Computed values

TlIn₂PaCl₈ [P2/m, #10] / r2SCAN+rVV10 / m*_DOS (electrons) 23 m_0 / conduction-band effective DOS at 300 K 2.7e+21 cm^-3 / energy of the next conduction band above the lowest one 0.18 eV / hole effective mass mp* 5.5 m_0 / in-plane mh* 4.8 m_0 / hole density-of-states effective mass 7.3 m_0
FrMgCoF₆ [Imma, #74] / r2SCAN+U / m*_DOS (electrons) 31 m_0 / conduction-band effective DOS at 300 K 4.2e+21 cm^-3 / gap to the next-higher conduction band in the same spin channel 0.12 eV / hole effective mass mp* 14 m_0 / hole density-of-states effective mass 16 m_0 / VB effective density of states at 300 K 1.6e+21 cm^-3
ErOCl [R3̄m, #166] / r2SCAN+rVV10 / m*_DOS (electrons) 3.9 m_0 / conduction-band effective DOS at 300 K 2e+20 cm^-3 / energy of the next conduction band above the lowest one 1.63 eV / hole effective mass mp* 2.6 m_0 / hole density-of-states effective mass 4.5 m_0 / VB effective density of states at 300 K 2.4e+20 cm^-3
CmSbO₄ [P2₁/c, #14] / r2SCAN / m*_DOS (electrons) 0.44 m_0 / conduction-band effective DOS at 300 K 7.3e+18 cm^-3 / gap to the next-higher conduction band in the same spin channel 1.77 eV / hole effective mass mp* 19 m_0 / hole density-of-states effective mass 17 m_0 / VB effective density of states at 300 K 1.8e+21 cm^-3
CrSe₂ [P6₃/mmc, #194] / r2SCAN+rVV10 / m*_DOS (electrons) 4.4 m_0 / conduction-band effective DOS at 300 K 2.3e+20 cm^-3 / gap to the next-higher conduction band in the same spin channel 0.00 eV / hole effective mass mp* 1.1 m_0 / hole density-of-states effective mass 2.9 m_0 / VB effective density of states at 300 K 1.3e+20 cm^-3
YFe(AsO₄)₂ [I4̄m2, #119] / r2SCAN+U / m*_DOS (electrons) 16 m_0 / conduction-band effective DOS at 300 K 1.6e+21 cm^-3 / gap to the next-higher conduction band in the same spin channel 0.00 eV / hole effective mass mp* 3.4 m_0 / hole density-of-states effective mass 5.6 m_0 / VB effective density of states at 300 K 3.3e+20 cm^-3
TeO₂ [C2, #5] / r2SCAN / m*_DOS (electrons) 2.1 m_0 / conduction-band effective DOS at 300 K 7.6e+19 cm^-3 / energy of the next conduction band above the lowest one 0.97 eV / hole effective mass mp* 1.6 m_0 / hole density-of-states effective mass 2.3 m_0 / VB effective density of states at 300 K 8.5e+19 cm^-3
Zn₄SeS₃ [P4̄3m, #215] / r2SCAN / m*_DOS (electrons) 0.19 m_0 / conduction-band effective DOS at 300 K 2e+18 cm^-3 / energy of the next conduction band above the lowest one 0.96 eV / hole effective mass mp* 0.74 m_0 / hole density-of-states effective mass 2.2 m_0 / VB effective density of states at 300 K 8e+19 cm^-3
Na2PtBr4 [I4/mmm] / r2SCAN+rVV10 / m*_DOS (electrons) 1.5 m_0 / conduction-band effective DOS at 300 K 4.6e+19 cm^-3 / energy of the next conduction band above the lowest one 3.89 eV / hole effective mass mp* 2.9 m_0 / hole density-of-states effective mass 10 m_0 / VB effective density of states at 300 K 8.1e+20 cm^-3
KIn2TiBr6 [P-1] / r2SCAN+U+rVV10 / m*_DOS (electrons) 2.6 m_0 / conduction-band effective DOS at 300 K 1.1e+20 cm^-3 / gap to the next-higher conduction band in the same spin channel 0.00 eV / energy of the opposite-spin conduction band minimum above the CBM 0.64 eV / hole effective mass mp* 1.8 m_0 / hole density-of-states effective mass 1.5 m_0
K₃UF₇ [I4₁/a, #88] / r2SCAN+U / m*_DOS (electrons) 32 m_0 / conduction-band effective DOS at 300 K 4.5e+21 cm^-3 / gap to the next-higher conduction band in the same spin channel 0.00 eV / energy of the opposite-spin conduction band minimum above the CBM 0.87 eV / hole density-of-states effective mass 47 m_0 / VB effective density of states at 300 K 8.1e+21 cm^-3
CuCo(PO4)2 [P21/m] / r2SCAN+U / m*_DOS (electrons) 4.4 m_0 / conduction-band effective DOS at 300 K 2.3e+20 cm^-3 / gap to the next-higher conduction band in the same spin channel 0.39 eV / hole effective mass mp* 6.2 m_0 / hole density-of-states effective mass 8.9 m_0 / VB effective density of states at 300 K 6.6e+20 cm^-3